1. CaTe3O8 (space group C2/c), self-trapped hole: r²SCAN polaron binding energy 0.41 eV, energy level above the valence band maximum 1.27 eV, lattice deformation energy 0.86 eV
2. TiAg2F6 (space group P42/mnm, #136), self-trapped hole (STH): r²SCAN polaron binding energy 1.09 eV, energy level above the valence band maximum 2.31 eV, lattice deformation energy 1.22 eV